With r²SCAN+rVV10, we obtain for hexagonal NbN (101̄0) on a cubic InSb (100) substrate a shortest nearest-neighbour distance across the interface of 2.25 Å and a potential step due to the interface dipole of 1.63 eV.